DFT results

Crystal; Symmetry; Method; Hyperbolic window width [eV]; Mean imaginary part of the interband dielectric function from 800 to 2500 nm
Ag8Sn3; C2/m; r²SCAN; 0.00; 48